compound & space group & functional & net magnetic moment [μB per formula unit] \\
\hline
monoclinic Cu₃SbS₃ & - & DFT (r2SCAN) & 0.00 \\
CoRhIn₂ & Fm3̄m, No. 225 & DFT (r2SCAN) & 0.00 \\